Simulation summary

Within r2SCAN, trigonal AgMgRhF6 (P-31c, trigonal) is found to have a heat capacity at 50 K and constant volume of 43.2 J/(mol K), a heat capacity at 100 K and constant volume of 90.9 J/(mol K), a heat capacity at 200 K and constant volume of 156.6 J/(mol K), a heat capacity at 298 K and constant volume of 187.2 J/(mol K), a heat capacity at 600 K and constant volume of 213.3 J/(mol K) and a heat capacity at 1000 K and constant volume of 220.5 J/(mol K).
Within r²SCAN+U, trigonal CoPt2O6 (P-31m, trigonal) is found to have a ΔE_hull of 99 meV atom⁻¹, a total DOS at the Fermi energy of 0.19 per eV per atom, an unrenormalised electronic heat capacity coefficient of 3.96 mJ/(mol K²), a ρ_calc of 9.38 g/cm^3 and a formation energy with SOC of -0.746 eV atom⁻¹.
Within r2SCAN, LaHfAuAs3 (P21/m) is found to have a ΔE_hull of 40 meV atom⁻¹, a cohesive energy (E_coh) of 4.71 eV atom⁻¹, a total DOS at the Fermi energy of 0.33 per eV per atom, an unrenormalised electronic heat capacity coefficient of 4.62 mJ/(mol K²), a ρ_calc of 8.89 g/cm^3 and a formation energy with SOC of -1.000 eV atom⁻¹.
Within r2SCAN, tetragonal Hf4MnSb2 (I4/mcm, tetragonal) is found to have a ΔE_hull of 13 meV atom⁻¹, a cohesive energy (E_coh) of 5.29 eV atom⁻¹, a total DOS at the Fermi energy of 0.54 per eV per atom, an unrenormalised electronic heat capacity coefficient of 8.96 mJ/(mol K²), a ρ_calc of 10.84 g/cm^3 and a formation energy with SOC of -0.471 eV atom⁻¹.
Within r2SCAN, tetragonal Mn6NiPdN2 (P4/mmm, tetragonal) is found to have a ΔE_hull of 27 meV atom⁻¹, a cohesive energy (E_coh) of 4.22 eV atom⁻¹, a total DOS at the Fermi energy of 0.45 per eV per atom, an unrenormalised electronic heat capacity coefficient of 10.6 mJ/(mol K²) and a ρ_calc of 7.15 g/cm^3.
Within PBEsol+DMFT, Zr4CoPd (P4/mmm) is found to have a Sommerfeld constant of 18.900 mJ/(mol K²).
Fe6NiGaN2 (Fm-3m) was studied in r2SCAN, where its ΔE_hull equals 147 meV atom⁻¹, its cohesive energy (E_coh) equals 4.55 eV atom⁻¹, its total DOS at the Fermi energy equals 0.92 per eV per atom, its unrenormalised electronic heat capacity coefficient equals 21.6 mJ/(mol K²) and its ρ_calc equals 7.55 g/cm^3.
orthorhombic tricopper silicide (Cu3Si) (Pmm2, orthorhombic) was studied in r2SCAN, where its ΔE_hull equals 75 meV atom⁻¹, its cohesive energy (E_coh) equals 4.09 eV atom⁻¹, its total DOS at the Fermi energy equals 0.26 per eV per atom, its unrenormalised electronic heat capacity coefficient equals 2.40 mJ/(mol K²) and its ρ_calc equals 7.76 g/cm^3.
Cr12P7 (P-6) was studied in r2SCAN, where its ΔE_hull equals 32 meV atom⁻¹, its cohesive energy (E_coh) equals 3.86 eV atom⁻¹, its total DOS at the Fermi energy equals 0.39 per eV per atom, its unrenormalised electronic heat capacity coefficient equals 17.3 mJ/(mol K²) and its ρ_calc equals 5.75 g/cm^3.
a-Si0.62B0.31Al0.07O0.525N0.857 was studied in r²SCAN+rVV10 (remark: a learned potential made the glass), where its phonon entropy at 300 K equals 1.29 k_B per atom and its zero-point energy equals 117 meV atom⁻¹.
tetragonal Cr4Al5 (I4/mmm, tetragonal) was studied in PBEsol+DMFT, where its Sommerfeld constant equals 64.206 mJ/(mol K²).
HfTi2NiPd3As4 (Pm) was studied in r2SCAN, where its ΔE_hull equals 36 meV atom⁻¹, its cohesive energy (E_coh) equals 4.78 eV atom⁻¹, its total DOS at the Fermi energy equals 0.16 per eV per atom, its unrenormalised electronic heat capacity coefficient equals 4.3 mJ/(mol K²), its ρ_calc equals 8.72 g/cm^3 and its formation energy with SOC equals -0.759 eV atom⁻¹.
Within r2SCAN, monoclinic MnNiP4 (P2/m, monoclinic) is found to have a ΔE_hull of 15 meV atom⁻¹, a cohesive energy (E_coh) of 3.99 eV atom⁻¹, a total DOS at the Fermi energy of 0.10 per eV per atom, an unrenormalised electronic heat capacity coefficient of 1.44 mJ/(mol K²) and a ρ_calc of 5.02 g/cm^3.
orthorhombic Ni2PdSe4 (Cmmm, orthorhombic) was studied in PBEsol+DMFT, where its Sommerfeld constant equals 14.721 mJ/(mol K²).
hexagonal ZrTiAl6 (P-6m2, hexagonal) was studied in PBEsol+DMFT, where its Sommerfeld constant equals 14.712 mJ/(mol K²).
triclinic Hf3ZrNb2V2N8 (P1, triclinic) was studied in PBEsol+DMFT, where its Sommerfeld constant equals 14.93 mJ/(mol K²).
Within PBEsol+DMFT, tetragonal CaPdAgSi2 (I-4m2, tetragonal) is found to have a Sommerfeld constant of 4.880 mJ/(mol K²).
Within PBEsol+DMFT, rhombohedral RuCo4NiGa2 (R-3m, rhombohedral) is found to have a Sommerfeld constant of 119.12 mJ/(mol K²).
La2Ni5Zn5 (Pmmm) was studied in r2SCAN, where its ΔE_hull equals 31 meV atom⁻¹, its cohesive energy (E_coh) equals 3.54 eV atom⁻¹, its total DOS at the Fermi energy equals 0.62 per eV per atom, its unrenormalised electronic heat capacity coefficient equals 17.6 mJ/(mol K²) and its ρ_calc equals 7.90 g/cm^3.
Within PBEsol+DMFT, tetragonal CoCuAl2 (I4/mmm, tetragonal) is found to have a Sommerfeld constant of 6.284 mJ/(mol K²).
Within r²SCAN, harmonic, cubic Li2PdSi (F-43m, cubic) is found to have a r2SCAN first phonon gap ω_top/ω_bottom (no gap = 1) of 1.45, a zero-point energy (ZPE) calculated with r2SCAN of 51.2 meV atom⁻¹ and a r²SCAN-calculated S_vib at 298 K of 95.6 J/(mol K).
hexagonal Sm2Zn17 (P63/mmc, hexagonal) was studied in r2SCAN, where its ΔE_hull equals 0.0 meV atom⁻¹, its total DOS at the Fermi energy equals 0.23 per eV per atom, its unrenormalised electronic heat capacity coefficient equals 10.3 mJ/(mol K²) and its ρ_calc equals 7.88 g/cm^3.
Within r2SCAN, double perovskite Ba2MnReO6 is found to have a ΔE_hull of 0.0 meV atom⁻¹, a cohesive energy (E_coh) of 5.70 eV atom⁻¹, a total DOS at the Fermi energy of 0.31 per eV per atom, an unrenormalised electronic heat capacity coefficient of 7.2 mJ/(mol K²), a ρ_calc of 7.47 g/cm^3 and a formation energy with SOC of -2.504 eV atom⁻¹.
tetragonal TiVSi (P4/nmm, tetragonal) was studied in PBEsol+DMFT, where its Sommerfeld constant equals 5.211 mJ/(mol K²).